DFT results

According to r2SCAN, Si2B3O4N3 (P1, #1) has a mass density of 2.39 g/cm³, an energy above the convex hull of competing phases of 37 meV/atom and a cohesive energy E_c of 6.63 eV atom⁻¹.
At the PBE level, UB12 (P-3m1, #164) shows a mass density of 5.90 g/cm³, an energy above the convex hull of competing phases of 119 meV/atom, a cohesive energy E_c of 6.40 eV atom⁻¹ and a total DOS at the Fermi energy of 0.27 per eV per atom. Experimentally, UB12 (UB12 type, Fm-3m) has a density of 5.82 g/cm³ (theoretical (X-ray) density).
According to r2SCAN+rVV10, Ba4O2Br6 (P63mc, #186) has a mass density of 4.69 g/cm³ and a cohesive energy E_c of 4.43 eV atom⁻¹.
At the r2SCAN+U level, ZnK2SiO4 (I-4, #82) shows a mass density of 3.40 g/cm³.